Calculations on Ag5S6Sr2Y (No. 12) with r2SCAN meta-GGA yield a magnetic moment of 0.00 μB/formula unit. Calculations on Ba2ScWO6 (R-3m) with r2SCAN+U yield a total magnetic moment of 0.00 μB/formula unit. With r2SCAN+rVV10, we obtain for Cl12Cs3Eu4 (No. 204) a net moment m per formula unit of 27.00 μ_B. Calculations on AgCdCuSiTe4 (No. 82) with HSE06+D3 yield a net moment of 0.00 μB/formula unit. With r2SCAN meta-GGA, we obtain for Chevrel-phase MgMo3Se4 (No. 2) a net magnetic moment of 0.00 μB per formula unit. Calculations on Na4InBr5 (I4/m) with HSEsol yield a total spin moment of 0.00 μB per formula unit. With r2SCAN meta-GGA, we obtain for Ba5I4In (No. 87) a magnetic moment of 0.00 μB per formula unit. With r2SCAN meta-GGA, we obtain for rock-salt PbSe (Fm-3m) a magnetic moment per formula unit of 0.00 μB. Calculations on CsTiSSe (Pmm2) with optB88-vdW (remark: another spin order may be lower) yield a magnetic moment per formula unit of 1.00 μB. With r2SCAN+U, we obtain for CdO3V (No. 74) (remark: the magnetic order is undecided) a magnetic moment per formula unit of 1.0 μB. With LAK, we obtain for Cr4S3Se3 (R3) a magnetic moment per formula unit of 0.00 μB. With r2SCAN meta-GGA, we obtain for Cr2Se3 (No. 167) a total spin moment of 6.0 μB per formula unit. With r2SCAN+rVV10, we obtain for AgCaP (No. 189) a net magnetic moment of 0.00 μB per formula unit. Calculations on Ca2O6RuY (No. 7) with r2SCAN meta-GGA yield a total magnetic moment of 0.00 μB/formula unit. Calculations on Ni4O8Sr (No. 2) with r2SCAN+U yield a magnetic moment per formula unit of 0.00 μB. Calculations on Ba2CoMg4Pt (No. 6) with HSE06 hybrid DFT (remark: another spin order may be lower) yield a magnetic moment per formula unit of 1.68 μB. With r2SCAN meta-GGA, we obtain for Al2Ca3Si2 (No. 71) a total magnetic moment of 0.00 μB per formula unit. With r2SCAN meta-GGA, we obtain for Ni4ReSc (No. 216) (remark: another spin order may be lower) a magnetic moment of 3.97 μB per formula unit. With r2SCAN+rVV10, we obtain for Zr2O3(CO3) (P21/c) a total spin moment of 0.00 μB/formula unit. With r2SCAN meta-GGA, we obtain for H2KO4Ta (No. 40) a total spin moment per formula unit of 0.00 μB. With r2SCAN meta-GGA, we obtain for LiUO3 (Cmcm) a total spin moment of 0.00 μB per formula unit. With DFT-LDA, we obtain for CCdMnSc2 (No. 123) a magnetic moment of 0.00 μB/formula unit. Calculations on FePt5 (C2/m) with r2SCAN meta-GGA yield a total moment μ_tot of 4.98 μB per formula unit. With TASK, we obtain for BiH6V (No. 148) (remark: another spin order may be lower) a net moment m per formula unit of 2.0 μ_B. Calculations on Cr2Fe (P-1) with r2SCAN meta-GGA yield a total spin moment per formula unit of 0.00 μB. With r2SCAN+rVV10, we obtain for Ge2Ta (No. 62) a magnetic moment of 0.00 μB per formula unit. With N12, we obtain for HfMoO4 (I41/amd) a total spin moment of 2.00 μB per formula unit. Calculations on Mn2O5Sn2 (No. 2) with r2SCAN+U+rVV10 (remark: the magnetic order is undecided) yield a net moment per formula unit of 0.00 μB. Calculations on Ag4Al4Sc3 (No. 71) with r2SCAN meta-GGA yield a total spin moment of 0.35 μB/formula unit. Calculations on Co3CuO12Ru4 (No. 204) with PBE+U yield a total moment μ_tot of 0.08 μB per formula unit. With PBEsol+SOC, we obtain for FePt2Zn (No. 123) a total magnetic moment of 3.39 μB per formula unit. With DFT (PBE), we obtain for Os3Si3Ta2Zr (No. 46) a total moment μ_tot of 0.00 μB per formula unit.